Simulation summary

[r²SCAN+rVV10] film of orthorhombic NaAlF₄(010) on kesterite Cu₂ZnSnS₄(100): dipole-induced potential shift at the interface = -0.115 eV